Crystal, Functional, Minimum distance across the interface d_min [Å], Interface dipole [eV]
TiSi2 (010) (Fddd) on top of hexagonal InN (11-20), r²SCAN+rVV10, 1.72, -0.07